Simulation summary

Within r2SCAN, tetragonal CsRu₂As₂ (I4/mmm, No. 139) is found to have a zz component of the Cs electric-field-gradient tensor in its principal axis system of -10.6 ×10²¹ V/m², an asymmetry parameter of the electric field gradient at Cs of 0.00, a magnitude of CQ(Cs) of 0.878 MHz, a highest Cs NQR frequency of 0.188 MHz, a zz component of the Ru electric-field-gradient tensor in its principal axis system of 3.57 ×10²¹ V/m² and an asymmetry parameter of the electric field gradient at Ru of 0.00.
Within r2SCAN, KPaUO6 (Imma) is found to have a zz component of the U electric-field-gradient tensor in its principal axis system of 7.36 ×10²¹ V/m² and an asymmetry parameter of the electric field gradient at U of 0.83.